DFT results

## La2Mg6SiGe (space group Amm2, no. 38)
HISS results
cell volume V: 486.8 Å³
number of atoms in the cell: 20

## Ca2Hg2CSe (space group P-6, no. 174)
PBE results
cell volume V (Z = 3): 405.2 Å³